Calculations on B20 RuSi with G0W0 with the Wannier-Mott model (from r2SCAN) (remark: with the binding by the Wannier-Mott model) yield a lowest direct exciton energy (G0W0+BSE) of 0.55 eV.
With G0W0 with the Bethe-Salpeter equation (from r2SCAN), we obtain for LiScGeS4 (Pnma) a lowest direct exciton energy (G0W0+BSE) of 2.75 eV and a computed binding energy of the exciton associated with the optical gap of 0.29 eV.